crystal & symmetry & case & method & remark & surface energy [J/m2] \\
\hline
Sr2Ca2P2O & I4/mmm & (101) slab, top layer a half-occupied layer of CaO, then Sr & r²SCAN & - & 0.92 \\
ScRh4Si2 & Pnma & (211) slab & r²SCAN & - & 2.13 \\
CaSc2S4 & Pnma & (001) slab & r²SCAN & - & 0.72 \\
CuIn2AsTe2 & Imm2 & (100) slab & r2SCAN+rVV10 & - & 0.48 \\
Heusler ScCu2Ga & - & (110) slab, 4.3 Å film & GGA-PBEsol & - & 1.49 \\
RbCuTe3 & P-1 & (010) slab & r2SCAN+rVV10 & - & 0.23 \\
Ba3Ga4Si2 & C2/m & (110) slab, 8.1 Å film & r²SCAN & - & 0.85 \\
B2 MgAu & Pm-3m & (221) slab & r²SCAN & - & 1.03 \\
NaCu3Sb2 & C2/m & (20-5) slab & r²SCAN & - & 0.45 \\
Cu2ZnSiO4 & I-42d & (103) slab & r²SCAN & - & 1.19 \\
TlNO2 & P3121 & (10-10) slab, 15.9 Å film & DFT-LDA & doubtful: it includes the strain energy of another functional's geometry & 0.23 \\
HfTe & P-6m2 & (0001) slab, top layer a half-occupied layer of Te, then Hf & r²SCAN & - & 1.25 \\